Simulation summary

| Crystal | Symmetry | Theory | Result |
|---|---|---|---|
| Ca2GePt3Si4 | P-4m2, No. 115 | r2SCAN | unit cell volume (10 atoms) 176.9 Å³ |
| LaSbTe | P4/nmm, No. 129 | PBE | volume of the unit cell 188.7 Å³; number of atoms in the cell 6 |
| NaCl-type ytterbium arsenide | - | SCAN | cell volume V (8 atoms) 189.1 Å³ |
| CaMg2Pd9 | P4/mmm | r2SCAN | unit-cell volume 189.8 Å³; number of formula units Z 1 |
| BaLaSn2Zn2 | P-3m1, No. 164 | HSE06 | unit cell volume 174.5 Å³; number of formula units Z 1 |
| Pa6Rh16Si7 | Fm-3m, No. 225 | r2SCAN | conventional cell volume 1851 Å³; number of atoms in the cell 116; volume per atom 15.96 Å³ |
| AlC3Ta4 MAX phase | - | optB86b-vdW | volume of the unit cell (16 atoms) 204.5 Å³ |
| GaInN3Sc | P3m1, No. 156 | PET-MAD-S 1.6 (machine-learned potential) | cell volume 66.24 Å³; number of atoms in the cell 6 |
| FeSi2V | P21, No. 4 | r2SCAN | unit cell volume (Z = 2) 98.00 Å³; volume per atom 12.25 Å³ |
| Al9S16Zn3 | R3m, No. 160 | r2SCAN | unit cell volume (hexagonal axes, Z = 3) 1509 Å³ |
| GeSiN2O | Cm | PET-MAD-S 1.6+D3(BJ) (machine-learned potential) | cell volume V 251.6 Å³; number of formula units Z 4 |
| Bi2LuY | C2/m, No. 12 | PBEsol | volume of the conventional unit cell 236.7 Å³; number of atoms in the cell 8 |
| Be4CdHf10Si8Ta2Te4 | C2/m, No. 12 | r2SCAN+rVV10 | unit-cell volume 1055 Å³; number of atoms in the cell 58; volume per atom 18.19 Å³ |
| GeSe3Y4 | I4/mmm, No. 139 | PBEsol | unit cell volume 375.2 Å³; number of formula units Z 2; volume per atom 23.45 Å³ |
| Y2TaPd9 | P4/mmm | r2SCAN | cell volume (12 atoms) 197.5 Å³ |
| CuSe2Zn | I-42d, No. 122 | r2SCAN | conventional cell volume (Z = 4) 342.7 Å³ |